Cs3GdF6 [I4/m] by r²SCAN -> energy above the hull (EAH) 9 meV/atom, energy of cohesion 4.64 eV/atom, crystallographic density Dx 4.62 g/cm^3
CeSi3N5 [P212121] by r²SCAN -> energy above the hull (EAH) 0.0 meV/atom, energy of cohesion 6.11 eV/atom, crystallographic density Dx 4.63 g/cm^3
NiSe4S2Br2 [P-1] by r2SCAN+rVV10 -> energy above the hull (EAH) 95 meV/atom, energy of cohesion 2.90 eV/atom, crystallographic density Dx 4.44 g/cm^3
CrPd14Al [P4/mmm] by r²SCAN -> energy above the hull (EAH) 14 meV/atom, energy of cohesion 4.23 eV/atom, crystallographic density Dx 11.04 g/cm^3